Ba₃SiO₅ (P4̄3m) | DFT (r2SCAN) (remark: signs depend on the cell's orientation) | frequency-doubling coefficient d14: 5.13 pm/V
MgAg₂GeO₄ (I4̄) | DFT (r2SCAN) (remark: signs depend on the cell's orientation) | frequency-doubling coefficient d14: -28.2 pm/V | frequency-doubling coefficient d31: 0.77 pm/V
AlNi₂Zr₂Sb (I4̄2d) | DFT (r2SCAN) (remark: signs depend on the cell's orientation) | frequency-doubling coefficient d14: 403 pm/V
cristobalite-type BPO₄ (I4̄) | DFT (r2SCAN) (remark: signs depend on the cell's orientation) | frequency-doubling coefficient d14: 0.87 pm/V | frequency-doubling coefficient d31: 0.07 pm/V
GaBiSr₂S₅ (Cmc2₁) | DFT (r2SCAN) (remark: signs depend on the cell's orientation) | frequency-doubling coefficient d32: 6.66 pm/V | frequency-doubling coefficient d33: 3.82 pm/V | frequency-doubling coefficient d31: -2.87 pm/V
Al₂Rb₂Si₃O₁₀ (Fdd2) | DFT (r2SCAN) (remark: signs depend on the cell's orientation) | frequency-doubling coefficient d33: -0.12 pm/V | frequency-doubling coefficient d31: 0.08 pm/V | frequency-doubling coefficient d32: -0.02 pm/V
cubic ZnLiSb | DFT (r2SCAN) (remark: signs depend on the cell's orientation) | frequency-doubling coefficient d14: -220 pm/V
GaAg₂BSe₄ (I4̄) | DFT (r2SCAN) (remark: signs depend on the cell's orientation) | frequency-doubling coefficient d14: 34.1 pm/V | frequency-doubling coefficient d31: -33.8 pm/V
Na4Ga3Ge3O12Cl (P-43n) | DFT (r2SCAN) (remark: signs depend on the cell's orientation) | frequency-doubling coefficient d14: 1.18 pm/V
C₁₂H₈CdN₂O₄S (P4̄2₁m) | DFT (r2SCAN) (remark: signs depend on the cell's orientation) | frequency-doubling coefficient d14: -0.04 pm/V
Zn₂Sr₂O₂TeSe (P3m1) | DFT (r2SCAN) (remark: signs depend on the cell's orientation) | frequency-doubling coefficient d33: 5.84 pm/V | frequency-doubling coefficient d31: 2.07 pm/V | frequency-doubling coefficient d22: 1.42 pm/V
InS (R3m) | DFT (r2SCAN) (remark: signs depend on the cell's orientation) | frequency-doubling coefficient d33: -96.7 pm/V | frequency-doubling coefficient d31: -37.3 pm/V | frequency-doubling coefficient d22: -16.8 pm/V
Al₂BaSi₃O₄N₄ (Cmc2₁) | DFT (r2SCAN) (remark: signs depend on the cell's orientation) | frequency-doubling coefficient d31: 1.10 pm/V | frequency-doubling coefficient d33: -0.77 pm/V | frequency-doubling coefficient d32: -0.33 pm/V
SnRh₂MgO₆ (R3) | DFT (r2SCAN) (remark: signs depend on the cell's orientation) | frequency-doubling coefficient d33: 28.6 pm/V | frequency-doubling coefficient d22: -13.8 pm/V | frequency-doubling coefficient d31: -3.94 pm/V | frequency-doubling coefficient d11: 3.75 pm/V
CuSrPS₄ (I4̄) | DFT (r2SCAN) (remark: signs depend on the cell's orientation) | frequency-doubling coefficient d31: -34.7 pm/V | frequency-doubling coefficient d14: -13.4 pm/V
TiCu₂Ag₂S₄ (I4̄2m) | DFT (r2SCAN) (remark: signs depend on the cell's orientation) | frequency-doubling coefficient d14: 41.9 pm/V
Sn₃SrO₄ (P6̄2c) | DFT (r2SCAN) (remark: signs depend on the cell's orientation) | frequency-doubling coefficient d11: -5.89 pm/V
SrCaZnAsP (Cmc21) | DFT (r2SCAN) (remark: signs depend on the cell's orientation) | frequency-doubling coefficient d33: 12.4 pm/V | frequency-doubling coefficient d32: 4.83 pm/V | frequency-doubling coefficient d31: -0.53 pm/V
TlIO3 (R3m) | DFT (r2SCAN) (remark: signs depend on the cell's orientation) | frequency-doubling coefficient d33: -6.50 pm/V | frequency-doubling coefficient d31: -4.36 pm/V | frequency-doubling coefficient d22: 2.67 pm/V
Rb₂Bi₂Se₃O₉F₂ (Cm) | DFT (r2SCAN) (remark: signs depend on the cell's orientation) | frequency-doubling coefficient d33: 3.95 pm/V | frequency-doubling coefficient d11: -2.17 pm/V | frequency-doubling coefficient d12: 2.02 pm/V | frequency-doubling coefficient d13: 1.61 pm/V | frequency-doubling coefficient d32: -1.46 pm/V | frequency-doubling coefficient d31: -1.32 pm/V
La3CuSnS7 (P63) | DFT (r2SCAN) (remark: signs depend on the cell's orientation) | frequency-doubling coefficient d31: -6.36 pm/V | frequency-doubling coefficient d33: 2.97 pm/V
CsSmGeS4 (P212121) | DFT (r2SCAN) (remark: signs depend on the cell's orientation) | frequency-doubling coefficient d14: 0.55 pm/V
In₄HgP₄S (R3m) | DFT (r2SCAN) (remark: signs depend on the cell's orientation) | frequency-doubling coefficient d33: 88.1 pm/V | frequency-doubling coefficient d22: -63.3 pm/V | frequency-doubling coefficient d31: -60.0 pm/V
ordered Cd₀.₈Zn₀.₂Te (R3m) | DFT (r2SCAN) (remark: signs depend on the cell's orientation) | frequency-doubling coefficient d33: -85.6 pm/V | frequency-doubling coefficient d22: 53.6 pm/V | frequency-doubling coefficient d31: 36.5 pm/V